DFT results

r²SCAN gives ReBa3O5Cl2 (Cmcm, #63) a 3p-projected electron count per Cl site in the occupied bands of 5.7 and a VBM-referenced center of mass of the occupied Cl 3p partial DOS of -4.39 eV.
r²SCAN gives RhTmGe (Pnma, #62) an elastic stiffness constant C44 of 77.1 GPa, an elastic stiffness constant C55 of 62.5 GPa and an elastic stiffness constant C66 of 70.3 GPa.
r2SCAN+rVV10 gives C12H11NO3S2 (P2_1, #4) a ratio of bulk modulus to shear modulus of 2.35, a vl of 3.30 km/s, a vt of 1.72 km/s, an average speed of sound of 1.92 km/s, a Debye temperature of 258 K and a lower limit of lattice thermal conductivity of 0.76 W/m-K.
r²SCAN predicts that ZrRb2As2 (Ibam, #72) (remark: without LO-TO splitting) has a highest-frequency Γ mode without LO–TO splitting of 291 cm⁻¹.
r2SCAN+D3(BJ) predicts that GaAgP2Se6 (P-31c, #163) ((0001) biaxial strain, ε = -1%) has an energy relative to the unstrained structure of 2.019 meV atom⁻¹ and an average in-plane stress (σxx + σyy)/2 (tensile > 0) of -1.353 GPa.
r2SCAN with HSE06 band edges gives a missing N atom in SrC2O2N2 (R3c, #161) (18b position, fractional coordinates 0.04, 0.13, 0.38, equilibrated with the material's decomposition products) an energy of formation for net charge +1 with the electron chemical potential at the VBM of -0.92 eV, an energy of formation for net charge 0 with the electron chemical potential at the VBM of 2.01 eV and an energy of formation for net charge -1 with the electron chemical potential at the VBM of 6.26 eV.
SevenNet-0 (machine-learned potential) predicts that RhZrMg (Pnma, #62) has a volume per atom of 18.6 Å³/atom.
r2SCAN+rVV10 predicts that Ba4AsSe3 (Pm-3m, #221) has an incompressibility of 39 GPa.
HSE gives MnCs2P2O7 (Pnma, #62) a maximum absolute local magnetic moment on Mn (atomic-sphere integration) of 4.17 μB.
r²SCAN predicts that AgCuY4 (P4/mmm, #123) has an absorption cross section per unit volume of a small sphere in water from 400 to 700 nm of 25 μm²/μm³ and an absorption cross section per unit volume of a small sphere in water from 700 to 1350 nm of 6.2 μm²/μm³.
r²SCAN gives Cu4NaAs2 (R-3m, #166) a plasma frequency of 4.17 eV, a √⟨v_F²⟩ of 6.26 ×10⁵ m/s, a λ × ρ0 of 19.3 ×10⁻¹⁶ Ω m², a ħω_p,min of 0.68 eV, a maximum plasma frequency of 5.08 eV and a ρλ product along the best axis of 13.0 ×10⁻¹⁶ Ω m².
r2SCAN+rVV10 predicts that Ba4MgTeO8 (Cmmm) has an incompressibility of 99 GPa.
HSE predicts that Ag2SiS3 (Cc, #9) has a calculated electronic band gap of 2.49 eV.
r2SCAN+rVV10 gives Ca3AsP (P2_1/c, #14) an average vibrational frequency of the calcium atoms of 171 cm⁻¹, an average vibrational frequency of the arsenic atoms of 132 cm⁻¹ and an average vibrational frequency of the phosphorus atoms of 220 cm⁻¹.
r2SCAN+rVV10 predicts that SnZnCu2Te3Se (Cm, #8) has an electronic density of states at the Fermi level N(EF) of 0.023 per eV per atom.
r²SCAN gives TiMn2Te4 (C2/m, #12) a DOS at the Fermi level (SOC included) of 0.35 per eV per atom.